Calculated properties

Crystal; Symmetry; Method; Result
Ti2Mo2S5Se3; Cm; rev-vdW-DF2; "volume of the conventional unit cell 458.1 Å³; number of formula units Z 2"
Sc4AsTe3; P-3m1; r²SCAN+rVV10; volume of the unit cell (8 atoms) 190.4 Å³